{"compound": "Cs3V7O16", "space_group": "Cm", "method": "r2SCAN+U", "volume of the conventional unit cell (Z = 2) [Å³]": 1000, "volume per atom [Å³]": 19.23}
{"compound": "AgBS2", "space_group": "Pmc2_1", "method": "rev-vdW-DF2", "unit cell volume [Å³]": 153.1, "number of atoms in the cell": 8}
{"compound": "ordered Y2ZnSn0.5Si0.5N4", "space_group": "Cm", "method": "DFT-PBEsol", "unit cell volume [Å³]": 499.5, "number of atoms in the cell": 32, "volume per atom [Å³]": 15.61}
{"compound": "Al2Te3 (aluminium telluride)", "space_group": "Cc", "method": "DFT-r2SCAN", "conventional cell volume [Å³]": 650.6, "number of atoms in the cell": 20}
{"compound": "TiSiP", "space_group": "P4/nmm", "method": "PET-MAD-S 1.6 (machine-learned potential)", "cell volume V (6 atoms) [Å³]": 87.87}
{"compound": "K2CdNiF6", "space_group": "Fm-3m", "method": "r2SCAN+U", "unit cell volume (40 atoms) [Å³]": 589.2, "volume per atom [Å³]": 14.73}
{"compound": "Al2CS", "space_group": "I-42d", "method": "r2SCAN+rVV10", "volume of the unit cell [Å³]": 242.2, "number of formula units Z": 4}
{"compound": "Ti6AuZn", "space_group": "Pm-3", "method": "DFT-r2SCAN", "volume of the unit cell [Å³]": 130.3, "number of formula units Z": 1}
{"compound": "B2 CoGa", "method": "MACE-MPA-0 (machine-learned potential)", "unit-cell volume [Å³]": 23.93, "number of atoms in the cell": 2}
{"compound": "SiO2 (silicon dioxide)", "space_group": "I4_1/amd", "method": "r2SCAN+D3(BJ)", "unit cell volume (Z = 4) [Å³]": 101.8, "volume per atom [Å³]": 8.480}
{"compound": "WTa2Nb4", "space_group": "C2/m", "method": "PET-MAD-S 1.6 (machine-learned potential)", "unit cell volume (Z = 2) [Å³]": 249.4}
{"compound": "WRh3", "space_group": "P63/mmc", "method": "TM", "unit cell volume (8 atoms) [Å³]": 112.5}
{"compound": "BaSbO3", "space_group": "R3", "method": "MACE-MPA-0 (machine-learned potential)", "unit cell volume (hexagonal axes, 30 atoms) [Å³]": 534.8}
{"compound": "LaRhSi3", "space_group": "I4mm", "method": "DFT (LDA)", "unit-cell volume [Å³]": 174.0, "number of atoms in the cell": 10}
{"compound": "V5GaAl2", "space_group": "Pmm2", "method": "DFT-PBE", "unit cell volume [Å³]": 112.6, "number of formula units Z": 1}
{"compound": "NaGeP", "space_group": "R3m", "method": "DFT-r2SCAN", "cell volume (hexagonal axes, 9 atoms) [Å³]": 194.8, "volume per atom [Å³]": 21.64}
{"compound": "Sr2FeAuS4", "space_group": "Cmc2_1", "method": "DFT-r2SCAN", "unit cell volume (32 atoms) [Å³]": 837.4}
{"compound": "double perovskite MgLa2GeO6", "method": "MACE-MPA-0 (machine-learned potential)", "cell volume (hexagonal axes, Z = 3) [Å³]": 361.8, "volume per atom [Å³]": 12.06}
{"compound": "Ag3Pd3GaSb", "space_group": "R3m", "method": "DFT-PBEsol", "conventional cell volume (hexagonal axes, Z = 3) [Å³]": 396.7}
{"compound": "KAuCl2", "space_group": "C2/m", "method": "DFT-PBEsol", "unit-cell volume [Å³]": 301.0, "number of atoms in the cell": 8, "volume per atom [Å³]": 37.63}
{"compound": "Ba4Zr3O10", "space_group": "I4/mmm", "method": "r2SCAN+rVV10", "unit cell volume [Å³]": 530.4, "number of formula units Z": 2}
{"compound": "Heusler LiPd2Ge", "space_group": "Fm-3m", "method": "r2SCAN+D4", "unit cell volume (Z = 4) [Å³]": 216.8}
{"compound": "Sr3C", "space_group": "Cmme", "method": "optB88-vdW", "unit cell volume [Å³]": 588.1, "number of formula units Z": 4}
{"compound": "Ca6La6AuGa17O6S36", "space_group": "P1", "method": "DFT-HSE06", "unit cell volume (72 atoms) [Å³]": 1585}
{"compound": "Cu5Te2", "space_group": "R-3m", "method": "rev-vdW-DF2", "cell volume (hexagonal axes, Z = 3) [Å³]": 374.9}
{"compound": "C10H12N2O10Zn2", "space_group": "P2_1/c", "method": "r2SCAN+rVV10", "cell volume V [Å³]": 689.0, "number of atoms in the cell": 72, "volume per atom [Å³]": 9.570}
{"compound": "Cu2MoO4", "space_group": "R-3", "method": "r2SCAN+U", "cell volume V (hexagonal axes) [Å³]": 1842, "number of formula units Z": 18, "volume per atom [Å³]": 14.62}
{"compound": "NaErGeO4", "space_group": "Pnma", "method": "DFT-HSE06", "conventional cell volume (28 atoms) [Å³]": 380.8}
{"compound": "ordered Sn0.5Ge0.5O2", "space_group": "Pmn2_1", "method": "rigid-ion Morse (force field)", "cell volume V (12 atoms) [Å³]": 127.7}
{"compound": "Hg2GeTe4", "space_group": "I-4", "method": "DFT-HSE06", "unit cell volume (Z = 2) [Å³]": 468.5}
{"compound": "rock salt yttrium antimonide", "space_group": "Fm-3m", "method": "DFT-PBE", "unit cell volume [Å³]": 237.6, "number of formula units Z": 4}
{"compound": "KLaSiO4", "space_group": "Pnma", "method": "DFT-HSE06", "cell volume V (Z = 4) [Å³]": 451.1, "volume per atom [Å³]": 16.11}